First-principles data

Within r²SCAN, PdRhSc2 in P4/mmm is found to have a unit cell volume (Z = 4) of 276.4 Å³.
Within SevenNet-0 (machine-learned potential), AlLaMgO4 in I4mm is found to have a unit cell volume of 175.3 Å³ and a number of atoms in the cell of 14.
BaP2 in P21/c was studied in r²SCAN, where its unit cell volume equals 489.1 Å³, its number of atoms in the cell equals 18 and its volume per atom equals 27.17 Å³.
Within PET-OMAD-S+D3(BJ) (machine-learned potential), HfN8Si5 in Pm is found to have a unit cell volume (14 atoms) of 157.7 Å³ and a volume per atom of 11.26 Å³.
Pt3Zn5Sn2 in P63/mmc was studied in r²SCAN, where its unit cell volume (20 atoms) equals 340.8 Å³.
LiSnSb in P3m1 was studied in r2SCAN+rVV10, where its unit cell volume (Z = 1) equals 81.67 Å³ and its volume per atom equals 27.22 Å³.
NaInI4 in Pmn21 was studied in r2SCAN+rVV10, where its unit cell volume (12 atoms) equals 501.5 Å³ and its volume per atom equals 41.79 Å³.
Within r²SCAN, Mn4Se3S in P-43m (remark: not the ground state) is found to have a unit cell volume of 201.2 Å³ and a number of formula units Z of 1.